First-principles data

F-43m CdS(110) on a P-4m2 AlGaAs$_{2}$(112) [zincblende (110)] substrate, coincidence cell 2
functional: r2SCAN+rVV10
remark: not checked against measurements
hole barrier from CdS into AlGaAs$_{2}$: -1.06 eV
electron barrier from AlGaAs$_{2}$ into CdS: -0.92 eV

P4$_{2}$/mnm GeO$_{2}$(110) on a P-4m2 AlGaAs$_{2}$(100) [zincblende (110)] substrate
functional: r2SCAN+rVV10 with HSE06 band edges
hole barrier from GeO$_{2}$ into AlGaAs$_{2}$: -2.41 eV
electron barrier from AlGaAs$_{2}$ into GeO$_{2}$: -0.41 eV

Pnma CaSnO$_{3}$(001) on an I-42d CuInSe$_{2}$(110) substrate
functional: r2SCAN+rVV10 with HSE06 band edges
hole barrier from CaSnO$_{3}$ into CuInSe$_{2}$: -2.82 eV
electron barrier from CuInSe$_{2}$ into CaSnO$_{3}$: 0.651 eV

Fm-3m NaCl(110) on a Fdd2 Sr$_{3}$As$_{4}$(110) substrate, coincidence cell 3
functional: r2SCAN+rVV10 with HSE06 band edges
hole barrier from NaCl into Sr$_{3}$As$_{4}$: -4.39 eV
electron barrier from Sr$_{3}$As$_{4}$ into NaCl: 1.16 eV

F-43m InP(110) on a P6$_{3}$/mmc BaAgP(10-10) substrate
functional: r2SCAN+rVV10 with HSE06 band edges
hole barrier from InP into BaAgP: -1.15 eV
electron barrier from BaAgP into InP: -0.500 eV

F-43m CdTe(100) on a F-43m AgI(100) substrate, coincidence cell 2
functional: HSE06
remark: not checked against measurements
hole barrier from CdTe into AgI: -0.11 eV
electron barrier from AgI into CdTe: -1.08 eV

Fm-3m CaTe(100) on a Fd-3m ZnAl$_{2}$S$_{4}$(100) substrate
functional: r2SCAN+rVV10 with HSE06 band edges
hole barrier from CaTe into ZnAl$_{2}$S$_{4}$: 2.34 eV
electron barrier from ZnAl$_{2}$S$_{4}$ into CaTe: 0.950 eV

P6$_{3}$mc BeO(10-10) on a Cmme Pb$_{2}$OClF(001) substrate
functional: r2SCAN+rVV10 with HSE06 band edges
hole barrier from BeO into Pb$_{2}$OClF: -0.945 eV
electron barrier from Pb$_{2}$OClF into BeO: 5.31 eV

Pnma CaSnO3(100) on P21/c SrNb2O6(010)
functional: r2SCAN+rVV10 with HSE06 band edges
hole barrier from CaSnO$_{3}$ into SrNb$_{2}$O$_{6}$: 0.236 eV
electron barrier from SrNb$_{2}$O$_{6}$ into CaSnO$_{3}$: -0.0662 eV

P4/nmm SnO(001) on a P-3m1 Ag$_{2}$BaS$_{2}$(0001) substrate
functional: r2SCAN+rVV10 with HSE06 band edges
hole barrier from SnO into Ag$_{2}$BaS$_{2}$: 0.41 eV
electron barrier from Ag$_{2}$BaS$_{2}$ into SnO: -1.33 eV

P6$_{3}$/mmc MoS$_{2}$(0001) on a F-43m GaP(110) substrate
functional: r2SCAN+rVV10 with HSE06 band edges
hole barrier from MoS$_{2}$ into GaP: 0.19 eV
electron barrier from GaP into MoS$_{2}$: -0.57 eV

F-43m ZrCoBi(110) on a Fm-3m K$_{2}$O(110) substrate
functional: r2SCAN+rVV10 with HSE06 band edges
hole barrier from ZrCoBi into K$_{2}$O: 2.68 eV
electron barrier from K$_{2}$O into ZrCoBi: 0.76 eV

Fm-3m CaS(100) on a P-3m1 SrMg$_{2}$Bi$_{2}$(0001) substrate
functional: r2SCAN+rVV10 with HSE06 band edges
hole barrier from CaS into SrMg$_{2}$Bi$_{2}$: -2.94 eV
electron barrier from SrMg$_{2}$Bi$_{2}$ into CaS: -0.107 eV

Fddd Sc$_{2}$Se$_{3}$(001) on a R-3m CaCN$_{2}$(01-12) substrate
functional: r2SCAN+rVV10 with HSE06 band edges
hole barrier from Sc$_{2}$Se$_{3}$ into CaCN$_{2}$: 2.01 eV
electron barrier from CaCN$_{2}$ into Sc$_{2}$Se$_{3}$: -1.59 eV

Fm-3m CaO(100) on a P4/nmm Ba$_{2}$OTe(001) substrate
functional: r2SCAN+rVV10 with HSE06 band edges
hole barrier from CaO into Ba$_{2}$OTe: -0.876 eV
electron barrier from Ba$_{2}$OTe into CaO: 2.02 eV

R-3 ZnTiO$_{3}$(0001) on a R-3 MgTiO$_{3}$(0001) substrate
functional: r2SCAN+rVV10 with HSE06 band edges
hole barrier from ZnTiO$_{3}$ into MgTiO$_{3}$: 0.0200 eV
electron barrier from MgTiO$_{3}$ into ZnTiO$_{3}$: -0.485 eV

P6$_{3}$mc CdS(0001)A on a P-3m1 BaMg$_{2}$Sb$_{2}$(0001) substrate
functional: r2SCAN+rVV10 with HSE06 band edges
hole barrier from CdS into BaMg$_{2}$Sb$_{2}$: -1.31 eV
electron barrier from BaMg$_{2}$Sb$_{2}$ into CdS: -0.281 eV

F-43m BAs(110) on a Pmc2$_{1}$ ScAlN$_{2}$(110) [wurtzite (10-10)] substrate
functional: r2SCAN+rVV10 with HSE06 band edges
hole barrier from BAs into ScAlN$_{2}$: 2.56 eV
electron barrier from ScAlN$_{2}$ into BAs: 0.105 eV

F-43m CdSe(110) on an I4$_{1}$/amd ZrSiO$_{4}$(100) substrate
functional: r2SCAN+rVV10 with HSE06 band edges
hole barrier from CdSe into ZrSiO$_{4}$: 2.79 eV
electron barrier from ZrSiO$_{4}$ into CdSe: -2.31 eV

Fm-3m PbSe(110) on a P2$_{1}$/c As$_{2}$Se$_{3}$(010) substrate
functional: r2SCAN+rVV10 with HSE06 band edges
hole barrier from PbSe into As$_{2}$Se$_{3}$: 1.14 eV

I-42d CdSiAs$_{2}$(101) on an I-42d CdSnP$_{2}$(101) substrate
functional: r2SCAN+rVV10 with dielectric-dependent hybrid r2SCAN band edges
remark: not checked against measurements
hole barrier from CdSiAs$_{2}$ into CdSnP$_{2}$: 0.19 eV
electron barrier from CdSnP$_{2}$ into CdSiAs$_{2}$: 0.44 eV

P4/nmm CaHCl(001) on a Fd-3m Si(100) substrate, coincidence cell 2
functional: r2SCAN+rVV10 with HSE06 band edges
hole barrier from CaHCl into Si: -2.37 eV
electron barrier from Si into CaHCl: 1.43 eV

P4/mmm K2PtCl4(100) on F-43m GaAs(111)A, fit 2
functional: r2SCAN+rVV10 with HSE06 band edges
hole barrier from K$_{2}$PtCl$_{4}$ into GaAs: -1.53 eV
electron barrier from GaAs into K$_{2}$PtCl$_{4}$: 0.232 eV

Pna2$_{1}$ MgGeN$_{2}$(010) on a P2$_{1}$/c Mg$_{3}$P$_{2}$O$_{8}$(011) substrate
functional: r2SCAN+rVV10 with HSE06 band edges
hole barrier from MgGeN$_{2}$ into Mg$_{3}$P$_{2}$O$_{8}$: 2.00 eV
electron barrier from Mg$_{3}$P$_{2}$O$_{8}$ into MgGeN$_{2}$: -1.08 eV